{"compound": "Sr2Zn5Sn3", "space_group": "P4mm", "method": "r2SCAN", "real part of the relative permittivity at 633 nm": 4.0, "ε″(633 nm)": 25}
{"compound": "La2Cu7Al3", "space_group": "P2/m, no. 10", "method": "r2SCAN", "real part of the relative permittivity at 633 nm": -5.2, "ε″(633 nm)": 12}
{"compound": "Sc4AuGeC", "space_group": "Cmcm, no. 63", "method": "r2SCAN", "real part of the relative permittivity at 633 nm": 10, "ε″(633 nm)": 17}
{"compound": "MgZrSn", "space_group": "P4/nmm, no. 129", "method": "r2SCAN", "real part of the relative permittivity at 633 nm": 5.0, "ε″(633 nm)": 22}
{"compound": "Co2Pd", "space_group": "Fd-3m", "method": "r2SCAN", "real part of the relative permittivity at 633 nm": -0.67, "ε″(633 nm)": 25}
{"compound": "PbZr2O2", "space_group": "I4/mmm, no. 139", "method": "r2SCAN", "real part of the relative permittivity at 633 nm": 6.8, "ε″(633 nm)": 8.0}
{"compound": "Y3AsTe2", "space_group": "P-3m1, no. 164", "method": "r2SCAN+rVV10", "real part of the relative permittivity at 633 nm": 3.0, "ε″(633 nm)": 2.2}
{"compound": "Ca2Pd4BiSb3", "space_group": "P-4m2", "method": "r2SCAN", "real part of the relative permittivity at 633 nm": -7.6, "ε″(633 nm)": 7.6}
{"compound": "Fe4Co", "space_group": "Fmmm, no. 69", "method": "r2SCAN", "real part of the relative permittivity at 633 nm": -2.8, "ε″(633 nm)": 19}
{"compound": "SrPd4Si12", "space_group": "Im-3", "method": "r2SCAN", "real part of the relative permittivity at 633 nm": 0.39, "ε″(633 nm)": 21}
{"compound": "BiSb2Se4", "space_group": "Cmcm, no. 63", "method": "r2SCAN+rVV10", "real part of the relative permittivity at 633 nm": 6.9, "ε″(633 nm)": 28}
{"compound": "YFe3Si2", "space_group": "P6/mmm", "method": "r2SCAN", "real part of the relative permittivity at 633 nm": -1.5, "ε″(633 nm)": 23}